Computed values

formula; symmetry; theory; principal EFG component Vzz at the Ba site [×10²¹ V/m²]; asymmetry parameter of the electric field gradient at Ba; magnitude of the Ba quadrupole coupling constant [MHz]; highest Ba NQR frequency [MHz]; principal EFG component Vzz at the La site [×10²¹ V/m²]; asymmetry parameter of the electric field gradient at La
triclinic BaLaCoNbO6; P1; r2SCAN+U; -7.14; 0.33; 40.7; 20.7; -10.2; 0.22